* 27R-SiC, under uniaxial strain of +1% in the [0001] direction: HSE06 computed band gap 2.91 eV [lab value: unstrained SiC (hexagonal, P63mc): band gap 2.86 eV (single crystal)]